Formula	Space group	Case	Method	Remark	Result
Ac1 O3 Tl1	P21/m, #11	-	r2SCAN	-	ratio of bulk to shear moduli (K/G) 2.69; longitudinal wave velocity 4.02 km/s; shear sound velocity 2.00 km/s; average sound velocity 2.25 km/s; Debye temp. 249 K; κ_ph,min 0.62 W/(m·K)
LaCu4Al	Cmmm	-	r2SCAN	-	ω_p 4.78 eV; r.m.s. Fermi speed 5.43 ×10⁵ m/s; figure of merit ρ_0λ 12.5 ×10⁻¹⁶ Ω m²; minimum plasma frequency 4.06 eV; maximum plasma energy ħω_p 5.31 eV; electrical resistivity times electron mean free path (ρ·λ) for transport along the best axis 10.7 ×10⁻¹⁶ Ω m²
zinc selenide	-	diffusion of interstitial lanthanum, q=+3	HSE06	this method missed its lab check	ΔE_m for three-dimensional migration 0.55 eV
O2 Rb1 Sm1	R-3m, #166	-	r2SCAN	-	hole effective mass m_h* in the (001) plane 2.0 m_e; hole eff. mass (c direction) 3.9 m_e